Calculated properties

Compound, Space group, System, Functional, Lowest Γ-point phonon frequency excluding acoustic modes (imaginary reported as negative) [cm⁻¹]
Mg2Si, Fm-3m, +1.6% uniaxial strain along [111], GGA-PBEsol, 255.0
tetragonal ordered Cd₀.₈Zn₀.₂Te, "I4̄m2, no. 119", -, LC-ωPBE, 34.05
sphalerite-type cadmium telluride, -, under uniaxial strain of -0.8% in the [110] direction, MACE-MPA-0 (machine-learned potential), 123.7
Al7As3Sb4, R3m, -, SevenNet-l3i5 (machine-learned potential), 27.78
α-mercury sulfide, -, "(112̄0) biaxial strain, ε = +0.8%", HSE06+D3(BJ), 32.50
InB3Sb2As2, Amm2, -3% biaxial strain in the (001) plane, MACE-MPA-0 (machine-learned potential), 42.48
triclinic LiSe₈, "P1̄, no. 2", -, rVV10, 28.03
tetragonal AuAg₂Zn, "P4/mmm, no. 123", fixed AuCu₂Zn cell, r²SCAN, 131.2
tetragonal SrMgZnN₂, "I4mm, no. 107", -, GGA-PBEsol, -179.5
hexagonal Y₂Ag₂Te, "P6̄m2, no. 187", fixed Y₂Cu₂Te cell, MACE-MPA-0 (machine-learned potential), -60.90
Ca2HgO2Cl2, C2/m, -, MACE-MPA-0+D3(BJ) (machine-learned potential), 88.97
Cu2InGaS4, I-4, +3.6% shear strain between [001] and [110], r²SCAN, 75.80